Computed values

Q: What does DFT (r2SCAN) give for orthorhombic B4 Co1 Fe3 (No. 38)?
A: The bulk modulus is 268 GPa.